Crystal & Space group & Method & Result \\
\hline
Rb2AcF6 & Immm & r2SCAN & conventional cell volume (Z = 2) 371.2 Å³ \\
SrMgAl$_{4}$ intermetallic & Cmmm, No. 65 & PBEsol & unit cell volume (12 atoms) 262.5 Å³; volume per atom 21.88 Å³ \\
Cd₂AsBr & R3m & LDA & volume of the unit cell (hexagonal axes) 349.8 Å³; number of atoms in the cell 12 \\
Ca$_{3}$Pd$_{4}$In$_{2}$ intermetallic & C2/m, No. 12 & r2SCAN & unit cell volume (Z = 2) 407.5 Å³; volume per atom 22.64 Å³ \\
As$_{4}$S$_{3}$ & R$\bar{3}$m, No. 166 & r²SCAN+D3(BJ) & volume of the unit cell (hexagonal axes) 448.5 Å³; number of atoms in the cell 21 \\
rubidium calcium magnesium antimonide Rb$_{2}$CaMgSb$_{2}$ & I4mm, No. 107 & PET-MAD-S 1.6 (machine-learned potential) & unit-cell volume (Z = 8) 1790 Å³ \\
tin vanadium tungsten oxide SnV$_{2}$WO$_{8}$ & Cmmm, No. 65 & r²SCAN+U & unit cell volume 265.7 Å³; number of atoms in the cell 24 \\
HfSi$_{5}$C$_{5}$Sn & P3m1, No. 156 & PBEsol & cell volume V 155.3 Å³; number of atoms in the cell 12 \\